Formula, Symmetry, Functional, Result
Zr4WC5, R-3m, MACE-MPA-0 (machine-learned potential), "unit cell volume (hexagonal axes, 30 atoms) 376.8 Å³"
Be10HfZr, P6/mmm, r²SCAN, unit cell volume 123.1 Å³; number of formula units Z 1; volume per atom 10.26 Å³
Ba6ScPbO2, "I4/mmm, #139", r²SCAN, unit cell volume (20 atoms) 674.2 Å³; volume per atom 33.71 Å³
Fe2Ni, "P-3m1, #164", EAM (force field), unit cell volume (3 atoms) 34.93 Å³
chi-WCo3, -, r²SCAN, unit cell volume 92.00 Å³; number of formula units Z 2
Ca3Au5P4, R-3m, r2SCAN+rVV10, unit cell volume (hexagonal axes) 752.8 Å³; number of atoms in the cell 36
NbCo5, "Cmmm, #65", r²SCAN, unit cell volume 140.4 Å³; number of formula units Z 2
Mg2WTe2Cl4, "R3m, #160", r²SCAN, "unit cell volume (hexagonal axes, 27 atoms) 665.5 Å³; volume per atom 24.65 Å³"
Zr4SeS, "C2/m, #12", PET-MAD-S 1.6 (machine-learned potential), unit cell volume 510.5 Å³; number of formula units Z 4; volume per atom 21.27 Å³
CsHIF7, P-1, r²SCAN, unit cell volume (20 atoms) 331.6 Å³
Au3Sn2In, "P-6m2, #187", GGA-PBEsol, unit cell volume 130.9 Å³; number of formula units Z 1; volume per atom 21.82 Å³
MnPt5, "Cmmm, #65", r²SCAN, unit cell volume 181.2 Å³; number of atoms in the cell 12; volume per atom 15.10 Å³